First-principles data

crystal & symmetry & theory & volume of the unit cell [Å³] & number of formula units Z \\
\hline
cubic perovskite TlNiF3 & Pm-3m & r2SCAN & 67.83 & 1 \\
CsCaBr₃ (cesium calcium tribromide) & P6₃/mmc, no. 194 & r2SCAN & 379.7 & 2 \\